DFT results

r2SCAN gives orthorhombic ordered Sn0.25Ge0.75O2 (Immm, No. 71) a thermal expansion coefficient along the a axis at 300 K of 2.4 ppm/°C, an α_b (300 K) of 5.5 ppm/°C and a c-axis CTE at 300 K of 9.4 ppm/°C.